{"compound": "tetragonal AuCuBi", "space_group": "P4/nmm, tetragonal", "method": "MACE-MPA-0 (machine-learned potential)", "remark": "doubtful: it relaxed to a cell whose proportions differ from the given one's by over 8%", "unit cell volume [Å³]": 122.5, "number of formula units Z": 2}
{"compound": "orthorhombic chromium dichloride", "space_group": "Pnnm, orthorhombic", "method": "vdW-DF3-opt2", "cell volume (6 atoms) [Å³]": 129.3}